DFT results

DFT (r2SCAN) predicts that BaCu₄Al (Cmmm) has a magnetic moment of 0.00 μB per formula unit.
DFT (r2SCAN) predicts that Hf₄TiC₅ (I4/m) has a magnetic moment per formula unit of 0.00 μB.
DFT (r2SCAN) predicts that monoclinic Gd2O3 (C2/m) (remark: other calculations of this phase find no net moment) has a total magnetization per formula unit of 14.0 μB.
BEEF-vdW predicts that WMn₃Te₈ (R3̄m) (remark: another spin order may be lower) has a magnetic moment per formula unit of 9.6 μB.
DFT (r2SCAN) predicts that SrLaPd₂H₄ (P4/mmm) has a total magnetic moment of 0.00 μB/formula unit.
DFT (r2SCAN) gives CrBrI₂ (Cmcm) (remark: not the ground state) a magnetic moment of 3.0 μB per formula unit.
DFT (LDA) gives Sc₃FeO₆ (R3̄) (remark: not the ground state) a net moment per formula unit of 5.00 μB.
DFT (r2SCAN) predicts that K2CdSiO4 (I-4) has a net moment of 0.00 μB/formula unit.
WC predicts that RuFe (Cmmm) (remark: another spin order may be lower) has a total spin moment of 3.20 μB per formula unit.
r²SCAN+U predicts that iron(II) molybdate (FeMoO₄) (P2₁/c) has a net magnetisation of 0.00 μB per formula unit.
r²SCAN+rVV10 gives Mn(NH₂)₂ (P4₂/nmc) a total spin moment per formula unit of 0.00 μB.
DFT (r2SCAN) gives VMo₇ (Im3̄m) a magnetic moment of 0.00 μB/formula unit.
DFT (r2SCAN) gives Pd₂Cu₁₀AuZn₃Sb₂ (I4/mmm) a net moment per formula unit of 0.00 μB.
DFT (r2SCAN) gives Ra₂BaUO₆ (P2₁/c) a magnetic moment per formula unit of 0.00 μB.
DFT (r2SCAN) predicts that NaBiTeS (R3m) has a net magnetic moment of 0.00 μB per formula unit.
DFT (r2SCAN) predicts that CuNiO₃ (R3̄) has a magnetic moment per formula unit of 1.0 μB.
BEEF-vdW predicts that NbCr₂Mn₃Ru₆ (C2/m) (remark: another spin order may be lower) has a magnetic moment of 13.87 μB/formula unit.
r²SCAN+D4 gives As₂TeSe₂ (R3̄m) a net moment per formula unit of 0.00 μB.
DFT-PBEsol predicts that Y₄AsTe₃ (Cmmm) has a net magnetic moment of 0.00 μB per formula unit.
r²SCAN+U predicts that KMn(CO₃)F (P6̄c2) has a magnetic moment per formula unit of 0.00 μB.
DFT (LDA) gives CoNiZn₂ (P4/mmm) (remark: other calculations of this phase find no net moment) a magnetic moment of 0.86 μB/formula unit.
DFT (r2SCAN) predicts that Mo₄Ir₅Ge (C2/m) has a total spin moment of 0.00 μB per formula unit.
r²SCANh predicts that spinel ZnGa2O4 (Fd-3m) has a net moment per formula unit of 0.00 μB.
hybrid DFT (HSE06) predicts that FeGa₂O₄ (P3̄m1) (remark: another spin order may be lower) has a net magnetic moment of 4.11 μB per formula unit.
DFT-PBE predicts that silica (SiO₂) (I4̄m2) has a net magnetisation of 0.00 μB per formula unit.
DFT (r2SCAN) predicts that baddeleyite-type scandium oxyfluoride has a net magnetic moment of 0.00 μB per formula unit.
DFT (r2SCAN) predicts that Rb₂Fe₂P₂O₉ (P1̄) has a total magnetic moment per formula unit of 0.00 μB.
HSEsol predicts that Zr2V3IrGa2 (Imm2) (remark: another spin order may be lower) has a magnetic moment per formula unit of 6.09 μB.
HSEsol predicts that KYGeS₄ (P2₁) has a magnetic moment per formula unit of 0.00 μB.
PBEsol+SOC gives cubic lanthanum cobaltite (Pm3̄m) (remark: doubtful; other calculations of this phase find no net moment) a net magnetisation of 1.58 μB per formula unit.
DFT (r2SCAN) predicts that AgMnSeI (Cc) has a total spin moment per formula unit of 0.00 μB.
DFT (r2SCAN) predicts that TbFeN₂ (P4/mmm) (remark: 4f moments left out) has a total magnetic moment of 0.00 μB/formula unit.